DFT results

Pa(SO4)3 (P63/m) by r2SCAN → d<sub>NN</sub>(S–O) 1.43 Å, d<sub>NN</sub>(Pa–O) 2.25 Å